Computed values

Task: estimate the r2SCAN, for the best-conducting or the mean polarisation result for Ta₂Zn₃Al₁₄Si (C2/m).
Answer: energy of the lowest plasmon for the best-conducting or the mean polarisation 16.67 eV